Simulation summary

At the r²SCAN level, Sc₃Pd₂Au₂ (C2/m) shows a stiffness matrix element C44 of 42.5 GPa, a stiffness matrix element C55 of 34.6 GPa, a stiffness matrix element C66 of 51.7 GPa, a stiffness matrix element C15 of -14.7 GPa, a stiffness matrix element C25 of 15.6 GPa and a stiffness matrix element C35 of 10.6 GPa. At the r²SCAN+rVV10 level, C₉H₁₂N₆OS (P-1) shows an E_f of -0.2 eV per atom. According to r²SCAN+rVV10, Tl₂ZnCl₄ (P2₁/m) has a closest Zn–Cl contact distance of 2.24 Å and a closest Tl–Cl contact distance of 3.12 Å. According to MACE-MPA-0 (machine-learned potential), LiFeTi2O6 (R3) (remark: not the ground state) has a lowest ω_opt(Γ) (< 0 if imaginary) of 178.6 cm⁻¹. According to PET-MAD-S 1.6 (machine-learned potential), ZrAgGa (P-62m) has a B0 of 117 GPa. At the r²SCAN+U level, a (001) slab of InCrO₄ (Cmcm) (half a plane of In termination above O, from the bulk band edges) shows a surface ionization potential (IP) of 5.9 eV. At the r²SCAN+rVV10 level, La₂AgGaSe₅ (Cmc2₁) shows a m*h,∥c of 1.0 m0, a hole eff. mass (a direction) of 1.5 m0 and a b-axis hole mass mh,b of 4.8 m0. At the PET-OMAD-S (machine-learned potential) level, Y₂PtAg (P4/mmm) shows a volume of 22 Å3/atom. According to r²SCAN, Sr3Au4Si2 (C2/m) has a shear modulus G of 28.3 GPa, a Young's modulus of 73.8 GPa, a Poisson's ratio of 0.31, a calculated density of 8.17 g cm⁻³, a modulus of hydrostatic compression of 58.9 GPa and a universal anisotropy index A^U of 0.46. According to r²SCAN, BeMg₃Te₄ (Cm) (uniaxial strain ∥ [010]: -1%) has a lowest ω_opt(Γ) (< 0 if imaginary) of 42.54 cm⁻¹, a mean electronic dielectric constant ε∞ of 5.446 and an isotropically averaged refractive index n(λ → ∞) of 2.334. At the r²SCAN+rVV10 level, amorphous Sn52Zn48 oxide (remark: a learned potential made the glass) shows a glass-limit thermal conductivity at room temperature from Cahill's formula of 0.96 W/m·K, a high-temperature k_min from the Cahill model of 1.1 W/m·K, a longitudinal sound velocity of 5.24 km s⁻¹ and a shear-wave velocity VS of 2.65 km s⁻¹. At the r²SCAN level, the (112) surface of NbGa3 (I4/mmm) (ending in NbGa3 over NbGa3) shows an outward relaxation of surface Nb atoms relative to the slab center of -0.10 Å.